Simulation summary

* Hf2Sn3S4Se6 (P3m1): r2SCAN+D3(BJ) unit cell volume 368.5 Å³, number of atoms in the cell 15
* triclinic Zn3MoO5 (#1): DFT-r2SCAN unit cell volume 654.5 Å³, number of atoms in the cell 54
* orthorhombic Lu2S2Te (#71): DFT-PBEsol (remark: doubtful: it relaxed to a cell whose proportions differ from the given one's by over 8%) unit cell volume (10 atoms) 272.4 Å³
* tetragonal Au2SeSO8 (#81): DFT-PBEsol volume of the unit cell 169.9 Å³, number of formula units Z 1
* cubic LiTiCoGe (#216): DFT-r2SCAN unit-cell volume 193.6 Å³, number of formula units Z 4, volume per atom 12.10 Å³
* half-Heusler TaIrGe: DFT-PBEsol unit-cell volume (Z = 4) 211.6 Å³
* hexagonal Ti4InSn (#187): DFT-PBEsol conventional cell volume 106.6 Å³, number of atoms in the cell 6
* tetragonal WSiAs (#129): DFT-PBEsol unit-cell volume 91.31 Å³, number of formula units Z 2
* triclinic ordered CsVTe0.5S0.5Se2 (#1): DFT-PBEsol unit cell volume (10 atoms) 301.6 Å³
* monoclinic Fe4Ga13 (#12): DFT-r2SCAN unit cell volume (102 atoms) 1504 Å³
* orthorhombic KIrPtB2 (#43): DFT-PBE volume of the conventional unit cell 625.2 Å³, number of atoms in the cell 40
* cubic LaN2 (#225): DFT-HSE06 unit cell volume (12 atoms) 196.2 Å³
* cubic PdTeSe (#198): MACE-MPA-0 (machine-learned potential) unit cell volume 270.8 Å³, number of atoms in the cell 12
* monoclinic CoRuAg3Cu3 (#10): MACE-MPA-0 (machine-learned potential) unit cell volume (16 atoms) 232.1 Å³, volume per atom 14.51 Å³
* tetragonal WTi2Al (#131): r2SCAN+SOC volume of the unit cell 127.5 Å³, number of formula units Z 2
* hexagonal Ni3Fe (#194): DFT-HSE06 unit-cell volume (8 atoms) 89.75 Å³
* SnGe7Si4 (P3m1): PET-MAD-S 1.6 (machine-learned potential) unit cell volume 274.5 Å³, number of atoms in the cell 12, volume per atom 22.87 Å³
* triclinic NaCu2UBr8 (#2): r2SCAN+U volume of the unit cell 377.4 Å³, number of atoms in the cell 12
* trigonal W2S3Se (#156): GFN1-xTB (tight binding) unit cell volume 104.6 Å³, number of formula units Z 1
* antiperovskite Ba3SnO: r2SCAN+rVV10 unit cell volume 160.7 Å³, number of atoms in the cell 5
* LiO8 (C2): DFT-r2SCAN unit-cell volume (18 atoms) 182.7 Å³
* tetragonal HfMnIr2Co2Ga2 (#115): DFT-PBEsol conventional cell volume (8 atoms) 107.8 Å³, volume per atom 13.48 Å³
* rhombohedral Bi2Se2Te (#160): GFN1-xTB (tight binding) conventional cell volume (hexagonal axes) 406.9 Å³, number of atoms in the cell 15, volume per atom 27.12 Å³
* trigonal TaWMo2Se8 (#156): GFN1-xTB (tight binding) unit cell volume 232.2 Å³, number of formula units Z 1
* TlAuI2 (C2/m): DFT-PBEsol volume of the unit cell 312.0 Å³, number of formula units Z 2
* cubic CeSn3O8 (#221): DFT-HSE06 cell volume V 136.7 Å³, number of atoms in the cell 12
* CdAlSiN3 (P21): DFT-HSE06 cell volume 135.5 Å³, number of formula units Z 2, volume per atom 11.29 Å³
* trigonal Ni2CuAl3 (#164): mBEEF unit cell volume (6 atoms) 71.68 Å³
* stannite-type Cu2HgSnTe4: PET-MAD-S 1.6 (machine-learned potential) conventional cell volume 486.6 Å³, number of formula units Z 2
* hexagonal Cs2NaBi (#194): HSEsol volume of the conventional unit cell (8 atoms) 367.5 Å³
* cubic PbTi2SnO6 (#225): SevenNet-0 (machine-learned potential) volume of the unit cell 497.1 Å³, number of formula units Z 4
* monoclinic PbCN2 (#12): r2SCAN+rVV10 unit-cell volume 518.4 Å³, number of formula units Z 8